Simulation summary

crystalline AlTa/a-HfO2, interfacial oxygen 2 nm⁻² by r2SCAN (remark: a learned potential made the glass; this method failed its lab check) => effective work function 3.704 eV
Co3Ir/a-HfO2 by r2SCAN (remark: a learned potential made the glass; this method failed a lab check: effective work function on HfO₂) => effective work function 4.355 eV
crystalline TiWN2/a-HfO2 by r2SCAN (remark: a learned potential made the glass; this method failed its lab check) => effective work function 3.780 eV
largely disordered NiZr/a-HfO2, interfacial oxygen 7 nm⁻² by r2SCAN (remark: a learned potential made the glass; this method failed its lab check) => effective work function 3.724 eV